crystal	space group	case	functional	result
K2EuF6	Immm, orthorhombic	at 300 K	r2SCAN	cubic forces at classical thermal displacements percent of harmonic 26; four phonon percent of heat carrying phonons scattering 11; tunnelling percent of conductivity 11
TiMnIrSi	F-43m	at 300 K	r2SCAN	cubic forces at classical thermal displacements percent of harmonic 11; four phonon percent of heat carrying phonons scattering 3; tunnelling percent of conductivity 1
alpha-titanium	P63/mmc, hexagonal	at 300 K	r2SCAN	cubic forces at classical thermal displacements percent of harmonic 15; four phonon percent of heat carrying phonons scattering 5; tunnelling percent of conductivity 1
Ba2P2TeO9	P-1, triclinic	at 600 K	r2SCAN	cubic forces at classical thermal displacements percent of harmonic 19; four phonon percent of heat carrying phonons scattering 34; tunnelling percent of conductivity 46
AgCuPtO4	C2/m, monoclinic	at 300 K	r2SCAN	cubic forces at classical thermal displacements percent of harmonic 15; four phonon percent of heat carrying phonons scattering 6; tunnelling percent of conductivity 5
NbSiO4	I41/amd, tetragonal	at 300 K	r2SCAN	cubic forces at classical thermal displacements percent of harmonic 12; four phonon percent of heat carrying phonons scattering 5; tunnelling percent of conductivity 2
La2OS2	P21/c, monoclinic	at 600 K	r2SCAN	cubic forces at classical thermal displacements percent of harmonic 22; four phonon percent of heat carrying phonons scattering 6; tunnelling percent of conductivity 19
Ba4Ga2Te2S5	P4/mbm, tetragonal	at 300 K	r2SCAN+rVV10	cubic forces at classical thermal displacements percent of harmonic 19; four phonon percent of heat carrying phonons scattering 5; tunnelling percent of conductivity 7
Al3O4F	Cc, monoclinic	at 300 K	r2SCAN	cubic forces at classical thermal displacements percent of harmonic 11; four phonon percent of heat carrying phonons scattering 6; tunnelling percent of conductivity 6
claudetite (arsenic trioxide)	-	at 300 K	r2SCAN+rVV10	cubic forces at classical thermal displacements percent of harmonic 15; four phonon percent of heat carrying phonons scattering 25; tunnelling percent of conductivity 11
Chevrel-phase Mo3S4	-	at 300 K	r2SCAN	cubic forces at classical thermal displacements percent of harmonic 17; four phonon percent of heat carrying phonons scattering 2; tunnelling percent of conductivity 2
Li2SiF6	P321	at 300 K	r2SCAN	cubic forces at classical thermal displacements percent of harmonic 15; four phonon percent of heat carrying phonons scattering 16; tunnelling percent of conductivity 21
calcium selenate	Cmce, orthorhombic	at 600 K	r2SCAN	cubic forces at classical thermal displacements percent of harmonic 21; four phonon percent of heat carrying phonons scattering 20; tunnelling percent of conductivity 27
BaGeS2	P21/c	at 600 K	r2SCAN+rVV10	cubic forces at classical thermal displacements percent of harmonic 29; four phonon percent of heat carrying phonons scattering 20; tunnelling percent of conductivity 32
ZrVO4	P2/c	at 600 K	r2SCAN+U	cubic forces at classical thermal displacements percent of harmonic 18; four phonon percent of heat carrying phonons scattering 8; tunnelling percent of conductivity 18
MgNi2TeO6	P21/c, monoclinic	at 300 K	r2SCAN+U	cubic forces at classical thermal displacements percent of harmonic 14; four phonon percent of heat carrying phonons scattering 14; tunnelling percent of conductivity 21
BaGe6N8	Imm2, orthorhombic	at 600 K	r2SCAN	cubic forces at classical thermal displacements percent of harmonic 19; four phonon percent of heat carrying phonons scattering 14; tunnelling percent of conductivity 9
La2HfO5	Pnma, orthorhombic	at 300 K	r2SCAN	cubic forces at classical thermal displacements percent of harmonic 14; four phonon percent of heat carrying phonons scattering 4; tunnelling percent of conductivity 8
stannite copper magnesium tin sulfide	-	at 300 K	r2SCAN	cubic forces at classical thermal displacements percent of harmonic 22; four phonon percent of heat carrying phonons scattering 17; tunnelling percent of conductivity 2
ScIn2VO6	R3, rhombohedral	at 600 K	r2SCAN+U	cubic forces at classical thermal displacements percent of harmonic 23; four phonon percent of heat carrying phonons scattering 7; tunnelling percent of conductivity 22
CaZnSbF	P4/nmm, tetragonal	at 300 K	r2SCAN	cubic forces at classical thermal displacements percent of harmonic 24; four phonon percent of heat carrying phonons scattering 15; tunnelling percent of conductivity 10
BaMgSbF	P4/nmm	at 600 K	r2SCAN+rVV10	cubic forces at classical thermal displacements percent of harmonic 28; four phonon percent of heat carrying phonons scattering 13; tunnelling percent of conductivity 6
CoCO3	R-3c	at 600 K	r2SCAN+U	cubic forces at classical thermal displacements percent of harmonic 17; four phonon percent of heat carrying phonons scattering 14; tunnelling percent of conductivity 9
SrCu2O3	Cmmm	at 300 K	r2SCAN	cubic forces at classical thermal displacements percent of harmonic 20; four phonon percent of heat carrying phonons scattering 6; tunnelling percent of conductivity 4
NZP-type sodium zirconium arsenate	-	at 300 K	r2SCAN	cubic forces at classical thermal displacements percent of harmonic 15
Fe4O3F5	Cmcm, orthorhombic	at 300 K	r2SCAN+U	cubic forces at classical thermal displacements percent of harmonic 18; four phonon percent of heat carrying phonons scattering 9; tunnelling percent of conductivity 13
Fe(SeO3)F	P21/c, monoclinic	at 300 K	r2SCAN+U	cubic forces at classical thermal displacements percent of harmonic 16; four phonon percent of heat carrying phonons scattering 11; tunnelling percent of conductivity 9
AuAlS2	P63/mmc, hexagonal	at 600 K	r2SCAN	cubic forces at classical thermal displacements percent of harmonic 24; four phonon percent of heat carrying phonons scattering 16; tunnelling percent of conductivity 2
Pd21Ge8	I41/a, tetragonal	at 300 K	r2SCAN	cubic forces at classical thermal displacements percent of harmonic 21; four phonon percent of heat carrying phonons scattering 17; tunnelling percent of conductivity 65
Cu2Ga2TeS3	C2, monoclinic	at 600 K	r2SCAN	cubic forces at classical thermal displacements percent of harmonic 30; four phonon percent of heat carrying phonons scattering 21; tunnelling percent of conductivity 5
CrSeS	P63mc	at 300 K	r2SCAN+rVV10	cubic forces at classical thermal displacements percent of harmonic 16; four phonon percent of heat carrying phonons scattering 4; tunnelling percent of conductivity 0.00
K2LiMnO4	C2/m, monoclinic	at 300 K	r2SCAN+U	cubic forces at classical thermal displacements percent of harmonic 21; four phonon percent of heat carrying phonons scattering 27; tunnelling percent of conductivity 26